First-principles data

Co5Pd in Cmmm was studied in r2SCAN + spin-orbit coupling, where its magnetocrystalline anisotropy (MCA) equals 0.071 meV per magnetic atom, its κ (magnetic hardness) equals 0.62, its upper bound on (BH)_max equals 529 kJ/m³ and its spin magnetization equals 1.63 T.

tetragonal Fe8Cr4Y in I4/mmm was studied in r2SCAN + spin-orbit coupling, where its magnetocrystalline anisotropy (MCA) equals 0.058 meV per magnetic atom, its κ (magnetic hardness) equals 0.85, its upper bound on (BH)_max equals 226 kJ/m³ and its spin magnetization equals 1.07 T.